Simulation summary

Zn-doped GaAs (10^17 cm⁻³) grown at 1000 °C with an anion share of 0.6 | VASP (PBEsol with hybrid band edges) | log₁₀(p/cm⁻³): 16.96 | log10 of the compensating charge concentration in cm⁻³: 15.83 | base-10 logarithm of the equilibrium solubility in cm⁻³: 20.44 | dopant chemical potential relative to saturation: -1.61 eV
sodium-doped SnS (10^20.1 cm⁻³) codoped with antimony (10^19.8 cm⁻³) and grown at T = 375 °C with anion share 1 | VASP (PBEsol with hybrid band edges) | log₁₀(p/cm⁻³): 19.80 | acceptor energy level: 0.00140 eV | base-10 logarithm of the equilibrium solubility in cm⁻³: 20.12 | dopant chemical potential relative to saturation: -0.00792 eV
ZnTe containing 20% CdTe, grown at 770 °C at an anion share of 0.96 and doped with lithium (10^18.2 cm⁻³) and sulfur (10^20.7 cm⁻³) | VASP (PBEsol with hybrid band edges) | log₁₀(p/cm⁻³): 17.87 | log10 of the compensating charge concentration in cm⁻³: 17.41 | base-10 logarithm of the equilibrium solubility in cm⁻³: 19.88 | dopant chemical potential relative to saturation: 0.0288 eV
InAs with 47% GaAs, doped with 10^16.1 cm⁻³ Zn, grown at 750 °C with anion share 0.2 and 10^−1 bar of hydrogen, annealed at 400 °C | Our DFT code (r2SCAN) | log₁₀(p/cm⁻³): 16.29 | base-10 logarithm of the equilibrium solubility in cm⁻³: 20.07 | dopant chemical potential relative to saturation: -1.10 eV